Au2 Pd3 Ti1 in #65 by BEEF-vdW => calculated VBM–CBM gap 0.00 eV
Ba1 Ca1 K2 Sb2 in #26 by r2SCAN+rVV10 => V_zz(Ba) 6.31 ×10²¹ V/m², EFG asymmetry parameter η at the Ba site 0.06, absolute value of eQV_zz/h at the barium nucleus 36.0 MHz, highest-frequency Ba NQR line 18.0 MHz, V_zz(Ca) -1.26 ×10²¹ V/m², EFG asymmetry parameter η at the Ca site 0.89
F2 Ga2 Ge1 O4 in #62 by r²SCAN => energy above hull (E_hull) 0.0 meV/atom, cohesive energy 4.80 eV per atom, ρ_calc 5.30 g/cm3
Ca2Au3In4Si2 in Cmmm by r²SCAN => plasma frequency 5.38 eV, Fermi-surface rms average of v_F 8.51 ×10⁵ m/s, ρ·λ 15.0 ×10⁻¹⁶ Ω m², minimum plasma frequency 4.10 eV, maximum Drude plasma frequency 6.23 eV, product of resistivity and electron mean free path along the most favourable axis 11.4 ×10⁻¹⁶ Ω m²